Computed values

At the r2SCAN+rVV10 level, Cs2AgAsSe4 (space group No. 2) shows a mean Bader atomic volume of cesium of 38.6 Å3, a mean Bader atomic volume of silver of 23.4 Å3, a mean Bader atomic volume of arsenic of 17.7 Å3 and a mean Bader atomic volume of selenium of 36.3 Å3.